non-crystalline ZrO2, Ta incorporated on the Zr site (TaZr), average over sites
functional: DFT-HSE06
remark: this method missed its lab check; a learned potential made the glass
vertical charge transition level above the VBM, charge +1 to 0: 5.14 eV
E_CBM − ε_vert(+1→0): 0.09 eV
vertical charge transition level above the VBM, charge 0 to +1: 3.41 eV
E_CBM − ε_vert(0→+1): 1.80 eV
vertical charge transition level above the VBM, charge -1 to 0: 3.67 eV
E_CBM − ε_vert(-1→0): 1.59 eV

non-crystalline GeO2, F incorporated on the O site (FO), average over sites
functional: DFT-HSE06
remark: this method missed its lab check; a learned potential made the glass; only 3 of 6 sites gave a value
vertical charge transition level above the VBM, charge -1 to 0: 1.77 eV
E_CBM − ε_vert(-1→0): 3.47 eV